DFT results

With DFT (r2SCAN), we obtain for Fe4CrV5 (P4/mmm, No. 123) an average volume per atom of 12.8 A^3/atom. With DFT (r2SCAN), we obtain for PdZr4Mg (P4/mmm, No. 123) an average volume per atom of 21.6 A^3/atom. With DFT (r2SCAN), we obtain for ordered CaZr0.25Ti0.75SiO5 (P-1, No. 2) an average volume per atom of 11.8 A^3/atom. Calculations on AlCr12Rh7O48 (P1) with r²SCAN+U yield an average volume per atom of 13.8 A^3/atom.